Simulation summary

Sn4Ta4TeSe3 in I4mm, +1% biaxial strain in the (001) plane; r²SCAN+D3(BJ); strain normal to the (001) plane -0.425 %